Calculated properties

With DFT-LDA, we obtain for Sn substituting for Ga (9-fold site) in CaAg6Ga4 [P-6m2] (1 in 12) a density of electronic states g(E) within roughly 0.4 eV on either side of the Fermi level of 0.354 states/eV per atom.
Calculations on Ca2Pd4GaSb3 [P-4m2] with r²SCAN yield a wavelength of the dip in reflectivity of 430 nm and a reflectance at the dip of 26 %.
Calculations on CoSb2F8 [C2/m] with r2SCAN+U+rVV10 shifted to the HSE06 gap yield a long-wavelength index of refraction of 1.61, a clamped-ion dielectric permittivity ε(∞) of 2.58, a n at 589 nm of 1.63, a Δn (long-wavelength limit) of 0.068, a refractive-index anisotropy at 589 nm of 0.075 and an Abbe number of 34.
With r2SCAN+rVV10, we obtain for ZrSi2(010)/TiTe2(0001) a work per unit area to separate the interface into two free surfaces of 1.58 J m⁻², a closest atomic contact across the interface of 2.86 Å and a contact potential across the interface of -1.59 eV.